Calculated properties

We ran PBEsol on ErAgS2 in I41md, #109 and found that its unit-cell volume (16 atoms) is 325.6 Å³.
When FePdSn2Pb2 in C2, #5 is calculated with PBEsol, the cell volume is 250.5 Å³ and the number of formula units Z is 2.
We ran PBE+D3(BJ) on Hf2ZrS6 in R-3, #148 and found that its unit cell volume (hexagonal axes, Z = 3) is 584.6 Å³ and its volume per atom is 21.65 Å³.
When thallium tin trichloride in R3c, #161 is calculated with r2SCAN, the volume of the conventional unit cell (hexagonal axes, 30 atoms) is 1036 Å³.
When Ni2Sb2Se5 in I4/mmm is calculated with r2SCAN+rVV10, the volume of the conventional unit cell (Z = 2) is 385.9 Å³.
We ran r2SCANh on CaAl2O4 in P21 and found that its cell volume is 355.0 Å³ and its number of atoms in the cell is 28.
We ran PET-MAD-S 1.6 (machine-learned potential) on CsRbSnBrI5 in Imm2, #44 and found that its unit cell volume is 772.0 Å³ and its number of atoms in the cell is 18.
We ran vdW-DF-C09 on Ti3CrN4 in Pm-3m, #221 and found that its unit cell volume (8 atoms) is 73.53 Å³.
We ran PBEsol on Zr2VAl3 in R-3m, #166 and found that its unit cell volume (hexagonal axes, Z = 3) is 312.1 Å³ and its volume per atom is 17.34 Å³.
We ran PET-OMat-S (machine-learned potential) on K3BiTe4 in I-43m, #217 and found that its unit cell volume is 629.1 Å³ and its number of atoms in the cell is 16.
We ran PBE on MnFe2S4 in I-4, #82 and found that its volume of the conventional unit cell (14 atoms) is 291.6 Å³.
We ran PET-MAD-S 1.6+D3(BJ) (machine-learned potential) on fluorite-type magnesium fluoride and found that its volume of the unit cell (12 atoms) is 117.7 Å³.